Computed values

* Na$_3$PO$_4$ (space group P-42$_1$c): r2SCAN meta-GGA unit cell volume 191.5 Å³, number of formula units Z 2
* Hf$_2$RhAu$_6$ (space group C2/m): r2SCAN meta-GGA unit cell volume (18 atoms) 316.4 Å³, volume per atom 17.58 Å³